Computed values

[phonons alone in PBEsol, at 300 K] ThBiAs (space group P4/nmm): electron mean free path at 300 K = 15.9 nm
[phonons alone in PBEsol, at 300 K] MgPb₂H (space group P4/nmm): electron mean free path at 300 K = 4.3 nm
[phonons alone in PBEsol, at 300 K] BaIn₂Al₂ (space group I4/mmm): electron mean free path at 300 K = 17.0 nm
[phonons alone in PBEsol, at 300 K] ScNi₂GaAl₄ (space group I4/mmm): electron mean free path at 300 K = 12.0 nm
[phonons alone in PBEsol, at 300 K] ScAg2 (space group I4/mmm): electron mean free path at 300 K = 18.6 nm
[phonons alone in PBEsol, at 300 K] kravtsovite (PdAg₂S): electron mean free path at 300 K = 11.9 nm
[phonons alone in PBEsol, at 300 K] Sc₂OsAg (space group Fm3̄m): electron mean free path at 300 K = 12.3 nm
[phonons alone in PBEsol, at 300 K] hexagonal HfB₂: electron mean free path at 300 K = 48.4 nm
[phonons alone in PBEsol, at 300 K] LiLaI₂ (space group P6̄m2): electron mean free path at 300 K = 13.1 nm
[phonons alone in r2SCAN, at 300 K] Li₄H (space group R3̄m): electron mean free path at 300 K = 10.8 nm
[phonons alone in r2SCAN, at 300 K] KBa₄Zn₂Al₃Bi (space group P6̄m2): electron mean free path at 300 K = 19.3 nm